Crystal & Symmetry & Functional & Result \\
\hline
Tl2SnAs2O6 & P-3m1 & r2SCAN+rVV10 & monolayer ionization potential 5.58 eV; χ (monolayer) 1.96 eV; single-layer thickness (outermost atoms, center to center) 5.07 Å; layer strain upon isolation from the bulk -0.3 %; stacking period per layer in the parent crystal 6.80 Å; closest interlayer contact distance 3.33 Å \\
TlBr$_2$F & C2/m, no. 12 & r2SCAN+rVV10 & monolayer ionization potential 7.74 eV; χ (monolayer) 5.37 eV; single-layer thickness (outermost atoms, center to center) 3.32 Å; stacking period per layer in the parent crystal 6.26 Å; closest interlayer contact distance 3.67 Å \\
Sn$_2$OF$_2$ & C2/m, no. 12 & r2SCAN+rVV10 & monolayer ionization potential 5.27 eV; χ (monolayer) 2.37 eV; single-layer thickness (outermost atoms, center to center) 3.00 Å; stacking period per layer in the parent crystal 5.70 Å; closest interlayer contact distance 2.81 Å \\